DFT results

Within r2SCAN, tetragonal Ta8Tc in I4/mmm is found to have a volume-normalised absorption cross-section of a small spherical particle in water over 400–700 nm of 13 μm²/μm³ and a volume-normalised absorption cross-section of a small spherical particle in water over 700–1350 nm of 6.1 μm²/μm³.
monoclinic Au4Sr in C2/m was studied in r2SCAN, where its C11 equals 97.5 GPa, its C12 equals 55.3 GPa, its C13 equals 61.4 GPa, its C22 equals 128 GPa, its C23 equals 80.9 GPa and its C33 equals 132 GPa.
Within r2SCAN+SOC, trigonal CsKO3Te in P-3m1 is found to have a SOC-induced valence-band spin splitting of 0.00 meV, a valence-band spin-splitting strength αv of 0.00 eV Å, a spin-splitting energy ΔE (CB) of 0.00 meV and a CB spin-splitting coefficient α of 0.00 eV Å.
Free carriers (electrons) in anti-ReO3 Cu3N was studied in r2SCAN+SOC (remark: The undoped crystal's own electrons and holes change the coefficient by 10 μV/K or more up to 10¹⁸ per cm³ at 300 K, up to 10¹⁹ at 600 K and up to 10²⁰ at 900 K, and the second set's often at heavier doping and lower temperature too. Those values hang on the gap, and on giving electrons and holes the same relaxation time. r2SCAN usually makes a gap too narrow. HSE06 gives these bands a gap of 0.76 eV), where its Seebeck coefficient at room temperature and a carrier concentration of 1e+18 cm⁻³ equals -373 uV/K, its Seebeck coefficient at room temperature and a carrier concentration of 1e+19 cm⁻³ equals -260 uV/K, its Seebeck coefficient at room temperature and a carrier concentration of 1e+20 cm⁻³ equals -97 uV/K and its Seebeck coefficient at room temperature and a carrier concentration of 1e+21 cm⁻³ equals -24 uV/K.
triclinic Bi2Cl7Tl in P-1 was studied in r2SCAN+rVV10, where its hull distance equals 0.0 meV per atom, its crystal binding energy relative to isolated atoms equals 2.91 eV atom⁻¹, its density equals 5.07 g/cc and its energy of formation including the spin-orbit interaction equals -1.143 eV atom⁻¹.
Within HSE06, Ca4Mn3O3(BO3)3(CO3) in P63 is found to have a largest magnitude of the magnetisation integrated over one Mn-centred atomic sphere of 3.30 Bohr magnetons.
A F substitutional on Te in tetragonal Al2Se2Te in I41md was studied in r2SCAN+rVV10 with HSE06 band edges, where its photoluminescence linewidth at room temperature for recombination of a conduction-band electron with the defect in charge state +1 equals 0.55 eV.
hexagonal GaS(0001) on top of hexagonal WSe2(0001) was studied in r2SCAN+rVV10, where its work of separation W_sep equals 0.251 J/m^2, its smallest cross-interface atomic separation equals 3.54 Å and its interfacial dipole shift equals -0.00931 eV.
Within spin-polarised G₀W₀@HSE06 (with PBEsol+U's spin-orbit coupling added), tetragonal O4TaTi in I41md (start: HSE06) is found to have a fundamental gap from one-shot GW on top of HSE06 including spin–orbit effects of 2.35 eV, a CBM spin splitting (G0W0+SOC, HSE06 starting point) of 0.00 eV and an E(lowest empty d) − E_CBM (G₀W₀/HSE06 + SOC) of 0.00 eV.
trigonal GeS3Sc in P-31m was studied in r2SCAN+rVV10, where its formation energy equals -1.2 eV atom⁻¹.
orthorhombic Mg3Pd in Pnma was studied in r2SCAN, where its EFG Vzz (Pd) equals 2.95 ×10²¹ V/m², its ηQ(Pd) equals 0.43, its size of the Pd NMR quadrupolar coupling CQ equals 47.1 MHz and its frequency of the uppermost Pd NQR line equals 13.7 MHz.
orthorhombic BaS3SrZn in Pnma (calculated at 600 K) was studied in r2SCAN+rVV10, where its κph ∥ a equals 1.3 W/(m K), its b-axis lattice thermal conductivity equals 1.6 W/(m K) and its κL,c equals 1.1 W/(m K).
NbNO2F6 in C2/m was studied in SevenNet-l3i5+D3(BJ) (machine-learned potential) (remark: doubtful: it relaxed to a cell whose proportions differ from the given one's by over 8%), where its cell volume per atom equals 15 A^3/atom.
Within GFN1-xTB (tight binding), trigonal Ga5In3N8 in P3m1 is found to have a lowest ω_opt(Γ) (< 0 if imaginary) of 32.55 cm-1.
TiFeAl5 in P4/mmm was studied in r2SCAN, where its n(Ti 3d) per atom summed over filled states equals 3.1, its DOS-weighted average of E − EF over occupied Ti 3d states equals -2.04 eV, its n(Fe 3d) per atom summed over filled states equals 7.2, its DOS-weighted average of E − EF over occupied Fe 3d states equals -2.02 eV, its n(Al 3p) per atom summed over filled states equals 2.2 and its DOS-weighted average of E − EF over occupied Al 3p states equals -3.91 eV.
TbAgTe2 in P-421m was studied in r2SCAN+rVV10, where its mean net atomic charge of Ag from Bader analysis equals 0.12 e, its mean net atomic charge of Tb from Bader analysis equals 1.76 e and its mean net atomic charge of Te from Bader analysis equals -0.94 e.